Calculated properties

Crystal	Space group	System	Functional	Remark	Result
ZnPd8Sr3	R3m	-	r2SCAN meta-GGA	-	imaginary part of the dielectric constant due to interband transitions at 3 eV 10; imaginary part of the dielectric constant due to interband transitions at 5 eV 5.7
GaZnCo2	P4/mmm	-	r2SCAN meta-GGA	-	bare conduction-electron plasma energy Ep 3.95 eV; lowest principal unscreened plasma frequency 3.87 eV; first (lowest) plasmon energy 16.13 eV; total solar absorptance of an opaque surface 45 %; T_vis of a 10 nm film 23 %; bandwidth of hyperbolic dispersion 0.00 eV
orthorhombic SiP	Cmc21	As on P's site, site 4a at 0 0.0 0.64, in the growth that favours it most	r²SCAN+rVV10 with HSE06 band edges	-	formation energy with the Fermi level at midgap -0.01 eV
cubic aluminum phosphide	-	temperature: 600 K	r2SCAN meta-GGA	-	size of cubic forces relative to harmonic forces in per cent for classical thermal motion 22; % of heat-carrying phonon scattering from 4ph processes 16; percentage contribution of tunneling to thermal conductivity 1
GaScZnO4	R3m	-	r2SCAN meta-GGA	-	vibrational Helmholtz energy A_vib at 50 K 67 meV per atom; vibrational Helmholtz energy A_vib at 100 K 66 meV per atom; vibrational Helmholtz energy A_vib at 200 K 58 meV per atom; vibrational Helmholtz energy A_vib at 298 K 42 meV per atom; vibrational Helmholtz energy A_vib at 600 K -40 meV per atom; vibrational Helmholtz energy A_vib at 1000 K -205 meV per atom
1T-platinum diselenide	P-3m1	+1% uniaxial deformation along [11-20]	HSE06+D3(BJ)	doubtful: it relaxed to a cell whose proportions differ from the given one's by over 8%	lowest zone-center optical phonon frequency (negative if imaginary) 186.0 cm⁻¹
AuMn	Pm-3m	-	HSE06 hybrid DFT	-	magnetic moment per atom 0.00 Bohr magnetons per atom
Sc4Ag2HgAl	R-3m	-	r²SCAN+SOC	-	density of electronic states g(E) within roughly 0.2 eV on either side of the Fermi level 0.704 states/eV per atom